First-principles data

I-Cu2WS4 in I-42m, interstitial Cu, in the growth that favours it most / r2SCAN+rVV10 with HSE06 band edges / E_form (E_F at midgap): 0.86 eV
Ge₄SeS₃ in P1̄, No. 2, N_{S} center, most favourable growth environment for this defect, position 2i, (x, y, z) = (0.21, 0.69, 0.15) / r2SCAN+rVV10 with HSE06 band edges (remark: further charges may be stable) / E_form (E_F at midgap): 1.72 eV
K2LiAlP2 in Ibam, K on Li's site, in the growth that favours it most / r2SCAN with HSE06 band edges / E_form (E_F at midgap): 1.27 eV
Hf₃SnO₈ in P2, No. 3, Pm_{Hf} center, 1c site at fractional coordinates (0.5, 0.5, 0), growth optimized for forming this defect / r2SCAN with HSE06 band edges / E_form (E_F at midgap): 1.06 eV
Ga₃AlO₆ in R3̄, No. 148, Alᵢ center, at the chemical potential limit most favorable to the defect / r2SCAN with HSE06 band edges (remark: further charges may be stable) / E_form (E_F at midgap): 0.40 eV
PdB₂O₄ in I4̄2d, No. 122, v_{O} center, 8d site (0.25, 0.25, 0.12), growth conditions most favorable to the defect / r2SCAN with HSE06 band edges (remark: further charges may be stable) / E_form (E_F at midgap): 3.14 eV
β-Ca₃N₂, Tb_{Ca} center, at the chemical potential limit most favorable to the defect / r2SCAN with HSE06 band edges (remark: further charges may be stable) / E_form (E_F at midgap): -0.08 eV
Cu2HgSiS4 in Pmn21, Hg on Cu's site, in the growth that favours it most / r2SCAN with HSE06 band edges (remark: further charges may be stable) / E_form (E_F at midgap): 0.63 eV
SrSeO₄ in P2₁/c, No. 14, N_{O} center, Wyckoff position 4e at (0.33, 0.61, 0.02), chemical potentials fixed by the host's decomposition products / r2SCAN with HSE06 band edges (remark: further charges may be stable) / E_form (E_F at midgap): 4.53 eV
2H-WS2 in P63/mmc, interstitial H, in the growth that favours it most / r2SCAN+rVV10 with HSE06 band edges / E_form (E_F at midgap): 2.38 eV
Na4HgP2 in R-3m, P on Hg's site, in the growth that favours it most / r2SCAN+rVV10 with HSE06 band edges / E_form (E_F at midgap): 0.85 eV
Sr₃AlAs₃ in Cmce, No. 64, v_{Al} center, at the chemical potential limit most favorable to the defect / r2SCAN+rVV10 with HSE06 band edges (remark: further charges may be stable) / E_form (E_F at midgap): 1.37 eV